{"compound": "ZnSiN2", "space_group": "R3m", "method": "PET-OMAD-S (machine-learned potential)", "polycrystalline shear modulus in the Voigt-Reuss-Hill approximation [GPa]": 93.77, "VRH Young's modulus [GPa]": 240.2, "single-crystal elastic constant C11 [GPa]": 330.7, "single-crystal elastic constant C12 [GPa]": 112.0, "single-crystal elastic constant C13 [GPa]": 97.43, "single-crystal elastic constant C33 [GPa]": 368.2}
{"compound": "Fe4Al3CrO12", "space_group": "R3", "method": "r2SCAN+U", "maximum atomic magnetic moment μ_max [Bohr magnetons]": 3.94, "saturation magnetisation μ_0M_s [T]": 0.00, "energy by which FM order is favored over the best competing order [meV per magnetic atom]": -75.7}
{"compound": "AlNbO4", "space_group": "I41md", "method": "DFT (r2SCAN)", "average volume per atom [Å^3/atom]": 10.3}
{"compound": "AgS (silver sulfide)", "space_group": "Cmcm", "method": "DFT-PBE", "volumetric mass density [g/cm3]": 5.16, "energy relative to the most stable decomposition products [meV/atom]": 31, "cohesive energy per atom [eV per atom]": 2.81, "density of states at the Fermi level [per eV per atom]": 0.34}
{"compound": "Ag2SnSiSe4", "space_group": "I222", "method": "r2SCAN+rVV10", "volumetric mass density [g/cm3]": 5.84, "energy relative to the most stable decomposition products [meV/atom]": 55, "cohesive energy per atom [eV per atom]": 3.49}
{"compound": "CsAsS2O8", "space_group": "P1", "method": "hybrid DFT (HSE06)", "calculated minimum direct energy gap [eV]": 6.41}
{"compound": "zinc-blende BeS", "space_group": "F-43m", "method": "DFT (r2SCAN)", "calculated direct band gap [eV]": 6.239}
{"compound": "AlBP2", "space_group": "P3m1", "system": "-1.5% uniaxial strain along [1-100]", "method": "PET-OMat-S (machine-learned potential)", "average volume per atom [Å^3/atom]": 16.0}
{"compound": "Ti2HfC2N", "space_group": "I4mm", "method": "PET-OMat-S (machine-learned potential)", "E_form [eV per atom]": -1.19}
{"compound": "Li3FeN2 (lithium iron nitride)", "space_group": "Ibam", "system": "double counting: following, kelvin: 600", "method": "PBEsol+DMFT at 600 K, paramagnetic", "PM-state E_gap (DMFT) [eV]": 0.6, "largest persistent on-site moment along one axis in the paramagnetic DMFT solution [Bohr magnetons]": 4.2, "largest equal-time local moment ⟨m_z²⟩^(1/2) from dynamical mean-field theory (DMFT) [Bohr magnetons]": 4.24}
{"compound": "Sr2MnGaO5", "space_group": "P4/nmm", "system": "double counting: following, kelvin: 600", "method": "PBEsol+DMFT at 600 K, paramagnetic", "DMFT band gap in the paramagnetic phase [eV]": 1.9, "largest persistent on-site moment along one axis in the paramagnetic DMFT solution [Bohr magnetons]": 3.9, "largest equal-time local moment ⟨m_z²⟩^(1/2) from dynamical mean-field theory (DMFT) [Bohr magnetons]": 3.95}
{"compound": "NaLiW2N2F8", "space_group": "P1", "method": "at 0 K, r2SCAN", "maximum rij^S [pm/V]": 18.03, "constant-strain EO figure of merit n³r in the most favorable direction [pm/V]": 114.9, "maximum clamped n³r/ε (ε along the applied field) [pm/V]": 13.16}
{"compound": "Rb-Na compound RbNa2", "space_group": "P-3m1", "method": "TPSS", "remark": "doubtful: it includes the strain energy of another functional's geometry", "E_form [eV per atom]": 0.06}
{"compound": "Ge2As2Te2Se3", "space_group": "P-3m1", "method": "vdW-DF-cx", "calculated Eg [eV]": 0.22}
{"compound": "SrYMnFeO6", "space_group": "Pc", "method": "r2SCAN+U", "volumetric mass density [g/cm3]": 5.68, "energy relative to the most stable decomposition products [meV/atom]": 15}
{"compound": "Fr4SnPo2Se", "space_group": "Cmc21", "method": "r2SCAN+rVV10", "average volume per atom [Å^3/atom]": 53.3}